r²SCAN gives Sb in dilute solid solution in L10-ordered IrMn (remark: it replaces Ir; with a chemical potential of -0.66 eV for the replaced atom) an enthalpy of solution from the pure element of 0.13 eV. r²SCAN predicts that Ca in dilute solid solution in tetragonal PdCr3N in No. 115 (remark: it replaces Cr; with a chemical potential of 0.0 eV for the replaced atom) has an enthalpy of solution from the pure element of 0.31 eV. r²SCAN gives Ru in dilute solid solution in tetragonal Sn2GaNb5 in No. 140 (remark: it replaces Nb; with a chemical potential of -0.39 eV for the replaced atom) an enthalpy of solution from the pure element of 0.10 eV. r²SCAN predicts that a dilute Fe solute in Ni3Sn4 in C2/m (remark: it replaces Ni; with a chemical potential of -0.42 eV for the replaced atom) has an enthalpy of solution from the pure element of 0.58 eV. r²SCAN predicts that Al in dilute solid solution in orthorhombic Cd3Er in No. 63 (remark: it replaces Cd; with a chemical potential of -0.17 eV for the replaced atom) has an enthalpy of solution from the pure element of -0.14 eV. r²SCAN gives Si in dilute solid solution in fcc copper (remark: it replaces Cu) an enthalpy of solution from the pure element of -0.22 eV, a dissolution energy at saturation of 0.18 eV, a volume change of 0.4 Å³ per solute atom and a strongest solute–vacancy binding energy among neighboring sites of 0.13 eV. r²SCAN predicts that Ba in dilute solid solution in cubic ordered Hf0.125Ti0.875N in No. 225 (remark: it replaces Ti; with a chemical potential of -2.13 eV for the replaced atom) has an enthalpy of solution from the pure element of 5.87 eV. r²SCAN predicts that Y in dilute solid solution in rhombohedral Al8ZrC7 in No. 166 (remark: it replaces Zr; with a chemical potential of -2.16 eV for the replaced atom) has an enthalpy of solution from the pure element of -1.23 eV. r²SCAN predicts that Cu in dilute solid solution in orthorhombic AuMg2Ca in No. 63 (remark: it replaces Au; with a chemical potential of -1.71 eV for the replaced atom) has an enthalpy of solution from the pure element of -0.04 eV. r²SCAN predicts that a dilute B solute on S's site in Cu2GeS3 in Imm2 (remark: with a chemical potential of -0.6 eV for the replaced atom) has an enthalpy of solution from the pure element of 1.89 eV. r²SCAN gives Ge in dilute solid solution in tetragonal Ir5CoMg2B2 in No. 127 (remark: it replaces Co; with a chemical potential of -0.34 eV for the replaced atom) an enthalpy of solution from the pure element of -1.52 eV.